When Au2SSe3Tl2 in Amm2 is calculated with DFT (r2SCAN), the largest S–ligand distance in the first coordination shell is 2.394 Å.